Calculated properties

Task: estimate the PBEsol result for Pt5PbP (P4/mmm, No. 123).
Answer: unit cell volume (Z = 1) 113.1 Å³

Task: estimate the r2SCAN result for In3AlN2As2 (C2, No. 5).
Answer: unit cell volume 311.3 Å³ and number of atoms in the cell 16